First-principles data

Crystal, Symmetry, System, Theory, VBM-referenced binding energy (BE) [eV], Shift in binding energy [eV], Initial-state contribution to the binding energy shift [eV], Core-hole screening contribution to the binding energy shift [eV]
FeSbSe, P2_1/c, "Fe(2p) photoemission peak, reference: LaFePO, in space group 129", r²SCAN, 706.69, -0.11, -0.33, 0.22
Ag5CsTe3, P4_2/mnm, "Cs(3d) photoemission peak, reference: caesium, in space group 229", r²SCAN, 724.97, -1.63, -2.23, 0.60